HfMnAu4 [P4/mmm] by r2SCAN → single-crystal elastic constant C11 171 GPa, single-crystal elastic constant C12 145 GPa, single-crystal elastic constant C13 119 GPa, single-crystal elastic constant C33 240 GPa, single-crystal elastic constant C44 55.1 GPa, single-crystal elastic constant C66 95.9 GPa
Nb2NiSn [P4/mmm] by r2SCAN → average QTAIM charge of Nb 0.57 e, average QTAIM charge of Ni -0.68 e, average QTAIM charge of Sn -0.45 e
Ba4GeP4 [No. 218] by HSE06 → computed E_gap 1.7 eV
TiBi [P213], on the lattice of ZrBi by PBEsol+DMFT → max. long-lived d moment (PM state) 0.269 μ_B, max. instantaneous d moment 1.736 μ_B, quasiparticle mass enhancement factor m*/mb 1.318
TaNb2 [No. 12], +0.5% uniaxial strain along [100] by PBEsol (remark: doubtful: it relaxed to a cell whose proportions differ from the given one's by over 8%; without LO-TO splitting) → highest-frequency Γ mode without LO–TO splitting 196 1/cm
YSi2 (001) [I41/amd]/InPO4 (010) [Cmcm] stack by r²SCAN+rVV10 → closest atomic contact across the interface 1.68 Å, dipole-induced potential shift at the interface -2.03 eV
Sr(OH)2 (strontium dihydroxide) [No. 62], (001) surface, outermost layer OH, subsurface H, O and Sr by r2SCAN → height of occupied surface states above the valence-band maximum (VBM) 0.62 eV, lowest empty surface level below the bottom of the conduction band 0.17 eV, mean in-plane tensile surface stress 0.1 N/m
Ga5Pt3Si [No. 15] by r2SCAN → cell volume per atom 17 Å^3/atom